DFT results

Compound; Symmetry; Method; Result
NaSi₅Ge; No. 36; r2SCAN; unit cell volume (Z = 4) 545.4 Å³
PdSn2; Pnnm; PET-MAD-S 1.6 (machine-learned potential); unit cell volume (Z = 2) 137.0 Å³